DFT results

Crystal; Space group; Case; Method; Remark; Lattice thermal conductivity along b at 300 K by the Boltzmann equation in r2SCAN+U, with one element's mass changed [W/(m K)]; Lattice thermal conductivity along c at 300 K by the Boltzmann equation in r2SCAN+U, with one element's mass changed [W/(m K)]
MgNi4O8; R-3m; temperature: 300, mass of: Mg, mass: 137.0; Boltzmann equation in r2SCAN+U, with Mg's mass set to 137; without scattering by spins; 24.93; 8.16